Simulation summary

With hybrid DFT (HSE06), we obtain for NiTeO₃ (nickel tellurite) (space group Pnma) a unit cell volume (Z = 4) of 233.2 Å³. Calculations on Ag1 Ca1 O4 V1 (space group Fdd2) with r2SCAN+U yield a unit cell volume (56 atoms) of 788.5 Å³ and a volume per atom of 14.08 Å³. Calculations on K1 Li1 Na1 P1 (space group F-43m) with DFT (r2SCAN) yield a unit cell volume of 330.2 Å³ and a number of atoms in the cell of 16. Calculations on Nb5 Sn2 W1 (space group P-4m2) with DFT (PBEsol) yield a unit cell volume of 142.4 Å³ and a number of atoms in the cell of 8. With r2SCAN+D3(BJ), we obtain for ZrTiTe4 (space group P2/m) a unit cell volume of 173.3 Å³ and a number of formula units Z of 1. With DFT (PBEsol), we obtain for N1 Ti1 V1 (space group P4/nmm) a unit cell volume (Z = 2) of 64.64 Å³ and a volume per atom of 10.77 Å³. With PET-OMat-S (machine-learned potential), we obtain for Ti2NbSb (space group Ama2) a unit cell volume (16 atoms) of 289.2 Å³. With DFT (PBEsol), we obtain for Ag1 In1 Ti1 Zr1 (space group P4mm) a unit cell volume (4 atoms) of 75.16 Å³ and a volume per atom of 18.79 Å³. With DFT (r2SCAN), we obtain for Ag3 La1 Zn2 (space group P6/mmm) a unit cell volume (Z = 1) of 119.8 Å³ and a volume per atom of 19.96 Å³. With WC, we obtain for Au2O3Br (space group R-3m) a unit cell volume (hexagonal axes, Z = 6) of 589.8 Å³ and a volume per atom of 16.38 Å³. With HSE06+D3, we obtain for Hg1 Li2 Sn1 Te4 (space group I-42m) a unit cell volume (Z = 2) of 486.4 Å³. With hybrid DFT (HSE06), we obtain for Al2 Cu1 Rh3 (space group P4/mmm) a unit cell volume of 78.00 Å³, a number of formula units Z of 1 and a volume per atom of 13.00 Å³. With DFT (r2SCAN), we obtain for Ba1 Nb1 O6 Sb1 (space group P-31c) a unit cell volume (Z = 2) of 284.6 Å³. With optPBE-vdW, we obtain for A15 Mo₃Pt (space group Pm-3n) a unit cell volume (8 atoms) of 126.9 Å³. With DFT (r2SCAN), we obtain for V5Fe5Si6 (space group Amm2) a unit cell volume (Z = 2) of 387.2 Å³. Calculations on half-Heusler HfPtGe (space group F-43m) with DFT (PBE) yield a unit cell volume of 235.0 Å³ and a number of formula units Z of 4. Calculations on Ge3 Ru2 Y3 (space group Cmcm) with DFT (r2SCAN) yield a unit cell volume of 642.6 Å³ and a number of formula units Z of 4. Calculations on Ni₂Si (dinickel silicide) (space group I4/mmm) with DFT (r2SCAN) yield a unit cell volume of 72.90 Å³ and a number of atoms in the cell of 6. Calculations on HfGeO₄ (hafnium germanate) (space group P-4m2) with SevenNet-l3i5+D3(BJ) (machine-learned potential) yield a unit cell volume of 63.76 Å³, a number of atoms in the cell of 6 and a volume per atom of 10.63 Å³. Calculations on As1 Nb3 (space group Pm-3n) with HISS yield a unit cell volume (8 atoms) of 131.8 Å³ and a volume per atom of 16.48 Å³. With DFT (r2SCAN), we obtain for Pb1 S4 Zn3 (space group P3m1) a unit cell volume of 181.0 Å³, a number of atoms in the cell of 8 and a volume per atom of 22.62 Å³. With PET-OMAD-S (machine-learned potential), we obtain for PbS (space group Pm-3m) a unit cell volume (Z = 1) of 46.02 Å³ and a volume per atom of 23.01 Å³. With DFT (PBEsol), we obtain for Ba1 O6 Ru2 Sr1 (space group Amm2) a unit cell volume of 247.6 Å³ and a number of atoms in the cell of 20. Calculations on Mo1 Pd1 Ti4 (space group P4/mmm) with MACE-MPA-0 (machine-learned potential) yield a unit cell volume of 96.83 Å³ and a number of atoms in the cell of 6.